Compound  Space group  System  Functional  Trap level Et − Ev (+/0) [eV]  Trap depth Ec − Et (+/0) [eV]  Trap level Et − Ev (0/−) [eV]  Trap depth Ec − Et (0/−) [eV]
In1 O4 Sb1  P2_1/c  substitutional Ni impurity at the In site (NiIn)  HSE06 hybrid DFT  0.23  2.50  1.17  1.57